First-principles data

r2SCAN meta-GGA run on SrNi6Ga4 in No. 187 finished: electronic DOS at the Fermi energy = 0.54 per eV per atom
r2SCAN meta-GGA run on WMnRhIr in No. 47 finished: Im ε_inter at ħω = 3 eV = 29, Im ε_inter at ħω = 5 eV = 10
r2SCAN+rVV10 run on TiN(100) on TaBO4(110) finished: shortest nearest-neighbor distance across the interface = 2.03 Å, interface dipole barrier = -1.86 eV
r2SCAN meta-GGA run on Sc2Mg2CuAgAu2 in P-4m2 finished: R(450 nm) = 39 %, R(550 nm) = 48 %, R(633 nm) = 59 %, R(650 nm) = 63 %
r2SCAN meta-GGA run on zircon-type NbBO4, temperature: 300 finished: r2SCAN-BTE phonon thermal conductivity at 300 K, maximised over all directions = 46.20 W m-1 K-1, κ_L (avg., isotopically pure, 300 K, r2SCAN-BTE) = 38.58 W m-1 K-1, four-phonon scattering rate of heat-carrying phonons normalized to their total rate at 300 K (Boltzmann equation, r2SCAN functional) = 2.4 %, phonon mean free path at 50% cumulative lattice thermal conductivity at 300 K (BTE, r2SCAN) = 109.2 nm, lattice thermal conductivity κ_a at 300 K from r2SCAN BTE calculations = 34.50 W m-1 K-1, κ_L along b at 300 K (r2SCAN, phonon BTE) = 34.50 W m-1 K-1
HSE06+SOC run on AuGeAs in C2 finished: undoped Seebeck coefficient at 300 K = -146 uV/K, undoped Seebeck coefficient at 600 K = -17 uV/K, undoped Seebeck coefficient at 900 K = 19 uV/K
r2SCAN with HSE06 band edges run on ZnInAlO4 in No. 63, Mg(Al) defect, in the growth environment that most promotes this defect (remark: further charges may be stable) finished: formation energy at the VBM for charge state 0 = 1.31 eV, formation energy at the VBM for charge state -1 = 2.71 eV
BSE on r2SCAN run on TlPbCuAs2S5 in No. 2, element: S, site: S2 finished: BSE depth of the lowest-energy S K-edge XAS peak below the CBM = 0.1 eV, X-ray linear dichroism (XLD) at the sulfur K edge = 0.55 Mb
DFT-LDA run on Ca2Pd6Sn in No. 164, (0001)-oriented surface, 6.0 Å thick layer (remark: doubtful) finished: work function = 4.8 eV
DFT-LDA run on Pd2CuIn in P4/mmm finished: electronic density of states near the Fermi level (within about 0.2 eV) = 0.236 states/eV per atom, average electron speed at the Fermi level = 6.342 10⁵ m/s
HSE06 hybrid DFT run on K2NiF4-type Rb2MgF4 in No. 139 finished: electronic dielectric constant = 2.04, refractive index = 1.43, birefringence = 0.004, reflectivity below the band gap = 0.031, α_e = 6.95 Å³ per formula unit
r2SCAN meta-GGA run on Nb2Co3Ga in No. 194, (11-21)-oriented surface finished: surface energy per unit area = 2.6 J/m2
r2SCAN+rVV10 run on Ta3N5(110) on AlGaN2(100) [wurtzite (11-20)] finished: work of separation per unit area = 2.01 J/m2, shortest nearest-neighbor distance across the interface = 1.86 Å, interface dipole barrier = -0.27 eV
r2SCAN meta-GGA run on ZrTaMn4 in No. 160 finished: logarithmic volume derivative of the magnetic moment = 1.94, B = 81.4 GPa
r2SCAN meta-GGA run on Ce(AsO4)Br in No. 12 finished: electron mass 4° off the c-axis = 43 m_0
r2SCAN meta-GGA run on Sr9Ni2Pd19 in No. 166 finished: V/N = 20 A^3/atom
HSE06 hybrid DFT run on ZnCrSiO5 in No. 2 finished: theoretical band gap E_g = 1.6 eV
r2SCAN meta-GGA run on CuPt15Se16 in No. 69 finished: net magnetic moment μ = 0.0 μ_B/atom
r2SCAN+rVV10 run on MnZnCd2In3 in No. 12 finished: spin polarization around the Fermi energy = -10.09 %, largest atomic spin magnetic moment = 4.063 μ_B
G0W0 from r2SCAN (with r2SCAN's spin-orbit coupling added) run on LiBiO3 in No. 148 finished: theoretical G0W0+SOC direct band gap = 3.16 eV, theoretical energy of the minimum direct gap above E_g in G₀W₀ with SO coupling = 0.20 eV
PET-OMat-S (machine-learned potential) run on LaCoIrGe2 in I-4m2, (100) surface, 8.2 Å film finished: surface energy per unit area = 1.3 J/m2
HSE06+D3(BJ) run on Sn2TeSe6 in No. 162 finished: elastic stiffness coefficient c33 = 39.15 GPa, elastic stiffness coefficient c44 = 14.39 GPa, frequency of the highest optical mode at Γ in the computed cell = 256.8 cm^-1, Poisson's ratio from the Hill-averaged bulk and shear moduli = 0.269
r2SCAN+rVV10 run on RbCaTmBr6 in No. 163 finished: splitting of the top two valence bands = 0.00 eV
r2SCAN meta-GGA run on Rh2B in Pnma finished: single-crystal elastic constant C44 = 121 GPa, single-crystal elastic constant C55 = 28.8 GPa, single-crystal elastic constant C66 = 87.1 GPa
r2SCAN+U run on Zn2MnSbO6 in No. 1 finished: electron mass 3° off the c-axis = 1.8 m_0, electron effective mass along a direction 11° from [100] = 6.0 m_0, m_e* at 12° from the (010) plane normal = 11 m_0
r2SCAN meta-GGA run on BiVO4 in P6222 finished: heat of formation = -2.0 eV per atom
r2SCAN meta-GGA run on Ge5Si2 in R3m, at 1.5 GPa finished: ΔV/V = -1.794 %
DFT (PBEsol) run on Al2PSb in No. 156, at p = 4 GPa finished: V/N = 23 A^3/atom
r2SCAN with HSE06 band edges run on Al2O3 in Pna21, O vacancy, site 4a at 0.02 0.17 0.14, in the growth that favours it most finished: defect formation enthalpy with the Fermi energy at midgap = 1.29 eV
r2SCAN shifted to the HSE06 gap run on K4AgPu3O12 in No. 229 finished: static refractive index n(0) = 2.22, electronic dielectric constant = 4.94, index of refraction at 589 nm = 2.45, energy at which direct absorption first reaches 1 per micrometre = 2.32 eV, theoretical E_onset − E_g = 0.16 eV, energy at which direct absorption first reaches 10 per micrometre = 2.45 eV
r2SCAN meta-GGA run on CdSO4 in No. 216 finished: incompressibility = 60 GPa
r2SCAN+U+rVV10 run on Co2PoO3Cl2 in P21/m finished: Curie–Weiss temperature = -47 K